Computed values

Zn3BeS4 (I-42m), Li on Be's site | r²SCAN with HSE06 band edges | number of unpaired electrons in the +1 charge state: 0.00 | number of unpaired electrons in the 0 charge state: 1 | number of unpaired electrons in the -1 charge state: 0.00
AgCu2TaSe4 (#111), tantalum-site vacancy | r²SCAN+rVV10 with HSE06 band edges | number of unpaired electrons in the +1 charge state: 0.00 | number of unpaired electrons in the 0 charge state: 1 | number of unpaired electrons in the -1 charge state: 2 | number of unpaired electrons in the -2 charge state: 1 | number of unpaired electrons in the -3 charge state: 0.00
Rb4ThMo4O16 (#15), fluorine dopant on an oxygen site, Wyckoff site 8f, x = 0.18, y = 0.29, z = 0.08 | r²SCAN with HSE06 band edges | number of unpaired electrons in the +1 charge state: 0.00 | number of unpaired electrons in the 0 charge state: 1
β-Ga2O3, nitrogen dopant on an oxygen site, Wyckoff position 4i (0.5, 0, 0.76) | r²SCAN with HSE06 band edges | number of unpaired electrons in the +1 charge state: 0.00 | number of unpaired electrons in the 0 charge state: 1 | number of unpaired electrons in the -1 charge state: 0.00
rutile (TiO2), ruthenium dopant on a titanium site | r²SCAN with HSE06 band edges | number of unpaired electrons in the -2 charge state: 0.00
scheelite SrWO4 (I41/a), Nb on W's site | r²SCAN with HSE06 band edges (remark: further charges may be stable) | number of unpaired electrons in the +1 charge state: 0.00 | number of unpaired electrons in the 0 charge state: 1 | number of unpaired electrons in the -1 charge state: 0.00
PtSi3P2 (P1), O on P's site, site 1a at 0.94 0.56 0.6 | r²SCAN with HSE06 band edges | number of unpaired electrons in the +1 charge state: 0.00 | number of unpaired electrons in the 0 charge state: 1 | number of unpaired electrons in the -1 charge state: 0.00
K2AgAs3Se6 (#14), selenium-site vacancy, reduced coordinates (0.09, 0.22, 0.06), position 4e | r²SCAN+rVV10 with HSE06 band edges (remark: further charges may be stable) | number of unpaired electrons in the +1 charge state: 1 | number of unpaired electrons in the 0 charge state: 0.00